DFT results

According to PBEsol, Si3CSn2 (space group Imm2) (+1.5% biaxial strain in the (100) plane) has a lowest zone-centre optic mode frequency (negative when imaginary) of 60.51 1/cm.

At the PET-OMat-S (machine-learned potential) level, SnSi3O8 (space group Pmmm) shows a lowest zone-centre optic mode frequency (negative when imaginary) of 112.0 1/cm, an average lattice thermal conductivity at 300 K of 12.61 W/(m K) and an average lattice thermal conductivity of the isotopically pure crystal at 300 K of 12.82 W/(m K).

According to HSE06, Cd3HgS2Se2 (space group R3m) has a lowest zone-centre optic mode frequency (negative when imaginary) of 24.58 1/cm.

According to rev-vdW-DF2, Ir2ZnGe (space group Fm-3m) has a lowest zone-centre optic mode frequency (negative when imaginary) of 135.6 1/cm.

At the AM05 level, VNb (space group Fd-3m) (lattice parameters set to TaNb values) shows a lowest zone-centre optic mode frequency (negative when imaginary) of 125.5 1/cm.

At the vdW-DF-C09 level, KYPo2 (space group P63/mmc) shows a lowest zone-centre optic mode frequency (negative when imaginary) of 26.99 1/cm.

According to PET-OMat-S (machine-learned potential), NiWF6 (space group R-3) has a lowest zone-centre optic mode frequency (negative when imaginary) of 101.7 1/cm.

At the r2SCAN level, LaGaSe2 (space group P21) ((001)-plane biaxial strain: +3%, cell clamped out of plane) shows a lowest zone-centre optic mode frequency (negative when imaginary) of 59.16 1/cm.

At the HSE06 level, InSbO4 (space group Cmcm) (on the lattice of InAsO4) shows a lowest zone-centre optic mode frequency (negative when imaginary) of 98.88 1/cm.

At the PBEsol level, Al5P3As2 (space group R3m) shows a lowest zone-centre optic mode frequency (negative when imaginary) of 54.68 1/cm, a mean electronic dielectric constant ε∞ of 8.788, an average lattice thermal conductivity at 300 K of 41.72 W/(m K), a lattice contribution to the thermal conductivity normal to the c axis at 300 K of 49.45 W/(m K), an average lattice thermal conductivity of the isotopically pure crystal at 300 K of 41.72 W/(m K) and a directionally averaged long-wavelength refractive index of 2.965.

At the LDA level, CBrAs (space group R3m) shows a lowest zone-centre optic mode frequency (negative when imaginary) of 58.79 1/cm.

According to HSE06, Sr2RuAgN (space group P4/mmm) has a lowest zone-centre optic mode frequency (negative when imaginary) of 32.73 1/cm.

At the PET-OMat-S+D3(BJ) (machine-learned potential) level, KSbSe2 (space group R-3m) shows a lowest zone-centre optic mode frequency (negative when imaginary) of 68.81 1/cm, an average lattice thermal conductivity at 300 K of 1.595 W/(m K), a lattice contribution to the thermal conductivity normal to the c axis at 300 K of 1.717 W/(m K), a lattice thermal conductivity in the c direction at 300 K of 1.351 W/(m K) and an average lattice thermal conductivity of the isotopically pure crystal at 300 K of 1.601 W/(m K).

According to PET-OMat-S (machine-learned potential), CoPtSi4 (space group R-3m) has a lowest zone-centre optic mode frequency (negative when imaginary) of 81.60 1/cm.

According to GAM, Y3Zn2Si (space group P4/mmm) has a lowest zone-centre optic mode frequency (negative when imaginary) of 79.65 1/cm.

According to r2SCAN, Li6OTe2 (space group P-3m1) has a lowest zone-centre optic mode frequency (negative when imaginary) of 91.33 1/cm, a mean electronic dielectric constant ε∞ of 5.240, a directionally averaged long-wavelength refractive index of 2.289 and a birefringence Δn (ne − no) of 0.081.